First-principles data

Calculations on VB₃ (C2/m) with r²SCAN yield a CIE L* of 77, a CIE a* of 0.00, a color parameter b* of 4 and a C* (CIELAB color) of 4.

Calculations on Zn₁₂CoMg (C2/m) with r²SCAN yield a CIE L* of 86, a CIE a* of 1, a color parameter b* of -3 and a C* (CIELAB color) of 3.

Calculations on Ni7Ge8 (P2/m) with r²SCAN yield a CIE L* of 79, a CIE a* of 0.00, a color parameter b* of 7 and a C* (CIELAB color) of 7.

Calculations on RhMoTiHf (P4mm) with r²SCAN yield a CIE L* of 80, a CIE a* of 0.00, a color parameter b* of 4 and a C* (CIELAB color) of 4.